First-principles data

monocalcium silicate-walstromite / r²SCAN / mean Bader atomic volume of calcium 12.2 Å^3 / mean Bader atomic volume of silicon 2.8 Å^3 / mean Bader atomic volume of oxygen 15.9 Å^3
LaAg [Cmcm] / r²SCAN / La 5d projected DOS at the Fermi level (states/eV per La atom) 1.29 / La 4f projected DOS at the Fermi level (states/eV per La atom) 0.14 / Ag 4d projected DOS at the Fermi level (states/eV per Ag atom) 0.041
BaMg(CO₃)₂ (barium magnesium carbonate) [R3̄] / HSE / calculated Eg^dir 6.28 eV / calculated Eg (with SOC) 6.26 eV
BaMg₃O₄ [Cmmm] / MACE-MPA-0 (machine-learned potential) (remark: without LO-TO splitting) / highest-frequency Γ mode without LO–TO splitting 560 cm^-1
Ba₃Fe₂MoO₉ [P3̄m1] / HSE / calculated Eg^dir 3.38 eV
Mn2Fe3Ga3 [Pmmm] / r²SCAN / mean Bader atomic volume of manganese 11.8 Å^3 / mean Bader atomic volume of iron 12.5 Å^3 / mean Bader atomic volume of gallium 14.1 Å^3
Cu₂MoSe₄ [I4̄2m] / HSE / ε_inf 7.39 / refraction index 2.72 / birefringence Δn 0.334 / below-bandgap Fresnel reflectance 0.214 / electronic polarisability 26.4 Å³ per formula unit
Mn₂I₃Br₃ [Pm] / r²SCAN+U+rVV10 / magnetic moment 1.06 μB per atom
NdBiO4 [P2/c] / r²SCAN / cell volume per atom 14.2 Å3/atom
interface between Pt₇Cu and ZnO(0001̄) / r²SCAN / γ_int 1.51 J/m²
Mn₃Ru₃ZnP₄ [P6̄m2] / r²SCAN / Mn 3d projected DOS at the Fermi level (states/eV per Mn atom) 0.55 / Ru 4d projected DOS at the Fermi level (states/eV per Ru atom) 0.86 / Zn 3d projected DOS at the Fermi level (states/eV per Zn atom) 0.007 / P 3p projected DOS at the Fermi level (states/eV per P atom) 0.27
RbAgTiF₆ [P312] / GGA-PBEsol / elastic stiffness coefficient c33 19.25 GPa / elastic stiffness coefficient c44 8.81 GPa / isotropic Poisson ratio (VRH) 0.355 / polycrystalline longitudinal elastic wave velocity vl 3.009 km s⁻¹ / transverse elastic wave velocity in the polycrystal 1.427 km s⁻¹ / Debye temperature from elastic wave velocities 179.9 K
CuSc₃As₂Te₂ [P4̄m2] / GGA-PBEsol / me* 1.67 m0
Cs₂TiF₆ (cesium hexafluorotitanate(IV)) [P3̄m1] / r²SCAN / compression modulus 26 GPa
CsSrUCl₆ [P3̄1c] / r²SCAN+U / electric field gradient Vzz at Cs -0.46 ×10²¹ V/m² / EFG asymmetry parameter η at the Cs site 0.00 / size of the Cs NMR quadrupolar coupling CQ 0.038 MHz / Cs NQR frequency ν_NQR (highest line) 0.008 MHz / electric field gradient Vzz at Sr 1.38 ×10²¹ V/m² / EFG asymmetry parameter η at the Sr site 0.00
glassy HfAlON (31.9 at.% Hf, 3.5 at.% Al, 55.5 at.% O and 9 at.% N) / r²SCAN+rVV10 (remark: a learned potential made the glass; this method failed its lab check; its conductivities tend to be low) / κAF at 300 K 0.804 W m-1 K-1 / thermal diffusivity (300 K) 0.321 mm²/s
SrCa5Au6 [Cmmm] / r²SCAN / CIELAB lightness L* 69 / CIELAB red-green coordinate a* 22 / CIELAB b* -2 / chroma C* 22
MgAgZnAl [F-43m] / r²SCAN / reflectivity at 450 nm 84 % / reflectivity at 550 nm 85 % / reflectivity at 633 nm 85 % / reflectivity at 650 nm 85 %
V₅Mn₄P₄ [I4/m] / r²SCAN / DOS at EF 0.68 per eV per atom
CrB₂O₆ [Ibam] / HSE / ε_inf 3.80 / refraction index 1.95 / birefringence Δn 0.382 / below-bandgap Fresnel reflectance 0.104 / electronic polarisability 11.0 Å³ per formula unit
Li₂CuN [Pnma] / r²SCAN / calculated bandgap 0.17 eV
Zr₃TiMn₈ [P3m1] / r²SCAN / DOS at EF 0.52 per eV per atom
perovskite potassium trifluoromagnesate, K on the Mg site / r²SCAN with HSE06 band edges (remark: further charges may be stable) / zero-phonon line for electron capture in charge state 0 6.52 eV / E_rel (e⁻ capture at q = 0) 2.90 eV / average vibrational quantum for electron capture by a centre of charge 0 60 meV / lower limit on the Huang–Rhys factor for electron capture by a center of charge 0 48.7 / classical barrier for electron capture by multiphonon emission at a center of charge 0 1.13 eV / emission peak energy for radiative electron capture in charge state 0 3.62 eV
Ba₂CaTe₃ [P3̄m1], Ca on the Ba site, in the growth that favours it most / r²SCAN+rVV10 with HSE06 band edges / midgap formation energy 0.12 eV
HfZrO₄ (hafnium zirconate) [P4̄m2], +1.2% biaxial strain in the (001) plane / r²SCAN / energy relative to the unstrained structure 5.441 meV per atom / ⟨σ∥⟩ (tension positive) 6.997 GPa
Ba₂AgAu₃Sn₄ [P4̄m2] / r²SCAN / wavelength of the reflectance dip 560 nm / dip reflectance 44 %
CaAsS3 [P21/c] / r²SCAN / shear modulus μ 16.6 GPa / Young's modulus 42.6 GPa / Poisson's ratio σ 0.29 / density 2.98 g/cm3 / modulus of hydrostatic compression 32.8 GPa / universal anisotropy index A^U 0.55
Cs₂CuCl₄ (caesium tetrachlorocuprate) [Pnma] / r²SCAN+rVV10 / single-crystal elastic constant C11 30.3 GPa / single-crystal elastic constant C12 7.8 GPa / single-crystal elastic constant C13 12.7 GPa / single-crystal elastic constant C22 29.8 GPa / single-crystal elastic constant C23 9.9 GPa / single-crystal elastic constant C33 30.5 GPa
La(CO₃)F (lanthanum carbonate fluoride) [P6̄2m], F vacancy, site 1a at 0 0 0, in the growth that favours it most / r²SCAN with HSE06 band edges (remark: The perfect crystal gains by a distortion that a defect or a carrier set off in another calculation, so it is probably unstable at 0 K, and these numbers are for the undistorted form; From another starting structure this defect rearranged the whole cell, so a lower form exists, its energies are upper limits, and its levels may be wrong) / formation energy E_f of the defect with charge +1 for a Fermi level at the top of the valence band -2.59 eV / formation energy E_f of the defect with charge 0 for a Fermi level at the top of the valence band 2.19 eV / formation energy E_f of the defect with charge -1 for a Fermi level at the top of the valence band 8.01 eV
beta-tantalum oxide nitride [P2₁/c], N vacancy, in the growth that favours it most / r²SCAN with HSE06 band edges (remark: further charges may be stable) / midgap formation energy -0.05 eV
cubic SrO(100)/tetragonal TlSe(110) heterojunction / r²SCAN+rVV10 with HSE06 band edges / ΔEv (SrO relative to TlSe) -1.27 eV / ΔEc (SrO relative to TlSe) 2.98 eV
La2NiN2 [I4/mmm] / MACE-MPA-0 (machine-learned potential) / Voigt–Reuss–Hill shear modulus 38.34 GPa / Hill Young's modulus EH 101.5 GPa / elastic stiffness coefficient c11 180.1 GPa / elastic stiffness coefficient c12 56.09 GPa / elastic stiffness coefficient c13 57.13 GPa / elastic stiffness coefficient c33 162.4 GPa